Computed values

Task: estimate the r2SCAN+rVV10 with HSE06 band edges result for P4/mmm TiAl(101) on P63/mmc ScAl3C3(0001) (remark: this method failed a lab check: a barrier's change between two metals on one substrate).
Answer: Schottky barrier height for electrons 0.94 eV and Schottky barrier height for holes -0.21 eV